Computed values

We ran r²SCAN+rVV10 on Cu2SbSe3 (space group C2/m, #12) and found that its imaginary part of the interband dielectric function at 0.5 eV is 31, its imaginary part of the interband dielectric function at 0.75 eV is 13, its imaginary part of the interband dielectric function at 1 eV is 5.5, its imaginary part of the interband dielectric function at 1.25 eV is 3.4, its imaginary part of the interband dielectric function at 1.5 eV is 2.3 and its imaginary part of the interband dielectric function at 2 eV is 6.9.
We ran r²SCAN on YSc2Pt9 (space group P4/mmm) and found that its imaginary part of the interband dielectric function at 0.5 eV is 18, its imaginary part of the interband dielectric function at 0.75 eV is 19, its imaginary part of the interband dielectric function at 1 eV is 26, its imaginary part of the interband dielectric function at 1.25 eV is 20, its imaginary part of the interband dielectric function at 1.5 eV is 16 and its imaginary part of the interband dielectric function at 2 eV is 28.
When SrNi6Al12 (space group R-3m, #166) is calculated with r²SCAN, the imaginary part of the interband dielectric function at 3 eV is 18 and the imaginary part of the interband dielectric function at 5 eV is 7.3.
We ran r²SCAN+rVV10 on Zr3TaSe8 (space group R-3m, #166) and found that its imaginary part of the interband dielectric function at 3 eV is 3.2 and its imaginary part of the interband dielectric function at 5 eV is 11.
When Sr2Pd4AuGe3 (space group P-4m2, #115) is calculated with r²SCAN, the imaginary part of the interband dielectric function at 3 eV is 6.5 and the imaginary part of the interband dielectric function at 5 eV is 5.5.
We ran r²SCAN on Ca2Rh2Sn3 (space group C2/m, #12) and found that its imaginary part of the interband dielectric function at 3 eV is 13 and its imaginary part of the interband dielectric function at 5 eV is 7.9.
We ran r²SCAN on CuPd2Te2 (space group Ibam) and found that its imaginary part of the interband dielectric function at 3 eV is 11 and its imaginary part of the interband dielectric function at 5 eV is 6.3.
When SrLa2MgRh (space group P4/mmm, #123) is calculated with r²SCAN, the imaginary part of the interband dielectric function at 3 eV is 7.4 and the imaginary part of the interband dielectric function at 5 eV is 5.3.